First-principles data

ordered Mg0.75Zn0.25O in Pmn21; HSE06; theoretical energy band gap 4.55 eV
La2Sc4Bi2S in Cm; HSE12s; theoretical energy band gap 0.00 eV
NaBa3Ir2O9 in P63/mmc; HSE06; theoretical energy band gap 1.06 eV
Ti6Sn2O in Fm-3m, (111) facet, t_film = 14.3 Å; r²SCAN; theoretical energy band gap 0.00 eV
Ca2AuB in R3m, fixed Ca2IrB cell; HSE06; theoretical energy band gap 0.00 eV
thiospinel FeRh2S4; r²SCAN+rVV10; theoretical energy band gap 0.22 eV
Ba2BeN2 in I4/mmm, -1.5% uniaxial strain along [100]; GW (G0W0@PBE); theoretical energy band gap 1.53 eV
K3YNp2S6 in C2/m; HSE06; theoretical energy band gap 1.56 eV
C3H8Cl4N2O2W in P21/c; r²SCAN+rVV10; theoretical energy band gap 1.27 eV
C4H12AuN in P4/nmm; HSE06; theoretical energy band gap 3.82 eV
La5AuSe8 in I-4; HSE06; theoretical energy band gap 1.52 eV
ordered Ba0.875Sr0.125Si2 in Pm; r²SCAN; theoretical energy band gap 1.01 eV